Calculated properties

formula, symmetry, method, result
Ti4RhPd, #65, r2SCAN, volume of the conventional unit cell (12 atoms) 186.8 Å³; volume per atom 15.57 Å³
Cs2V2HF5, #38, HSE06, volume of the conventional unit cell 375.2 Å³; number of atoms in the cell 20
Sr2CeWS6, #123, PBEsol, volume of the conventional unit cell 243.9 Å³; number of atoms in the cell 10
LaZr2Si, P42/n, r2SCAN, volume of the conventional unit cell (32 atoms) 760.0 Å³; volume per atom 23.75 Å³